Computed values

cadmium polonide (F-43m) by HSEsol => cell volume V (Z = 4) 296.1 Å³
LiTaPtHg intermetallic (F-43m) by HSE12s => volume of the conventional unit cell (16 atoms) 251.6 Å³